Dy6NiCl10 (space group P-1) by r²SCAN+rVV10 => average Bader volume per Dy atom 17.0 Å³, average Bader volume per Ni atom 27.7 Å³, average Bader volume per Cl atom 31.5 Å³
NiCo(PO4)2 (space group P2_1/m) by r²SCAN+U => average Bader volume per Ni atom 8.2 Å³, average Bader volume per Co atom 7.9 Å³, average Bader volume per P atom 2.8 Å³, average Bader volume per O atom 13.5 Å³
Sc2NiAl3 (space group P6_3/mmc) by r2SCAN meta-GGA => average Bader volume per Sc atom 12.2 Å³, average Bader volume per Ni atom 24.3 Å³, average Bader volume per Al atom 17.0 Å³
Sr2RhH7 (space group C2/c) by r2SCAN meta-GGA => average Bader volume per Sr atom 18.9 Å³, average Bader volume per Rh atom 17.4 Å³, average Bader volume per H atom 9.3 Å³